La2Y3Mg2 (Cmmm, #65)
functional: r2SCAN meta-GGA
size of the Mg NMR quadrupolar coupling CQ: 1.16 MHz
max. NQR freq. (Mg): 0.342 MHz

Hf2Ir5GaB2 (P4/mbm, #127)
functional: r2SCAN meta-GGA
size of the Ga NMR quadrupolar coupling CQ: 5.16 MHz
max. NQR freq. (Ga): 2.58 MHz
electric field gradient (EFG) Vzz at boron nuclei: -0.39 ×10²¹ V/m²
quadrupole asymmetry parameter for boron: 0.20
size of the B NMR quadrupolar coupling CQ: 0.386 MHz
max. NQR freq. (B): 0.194 MHz